HSE run on ThS2 (P4/nmm, No. 129) finished: conventional cell volume = 136.6 Å³, number of formula units Z = 2
HSE12s run on Sc3As2S (C2/m, No. 12) finished: conventional cell volume (Z = 2) = 233.4 Å³